Computed values

Sc₈Ru₂In in Imm2, #44 by r2SCAN → atomic volume 21.4 Å^3/atom
La₄IrIn₂ in C2/m, #12 by r2SCAN → atomic volume 31.8 Å^3/atom
Mg₂YSi₂ in P4/mmm, #123, under biaxial strain of -0.8% in the (001) plane by WC → atomic volume 19.5 Å^3/atom
AsOF in P21 by SevenNet-l3i5+D3(BJ) (machine-learned potential) → atomic volume 16.9 Å^3/atom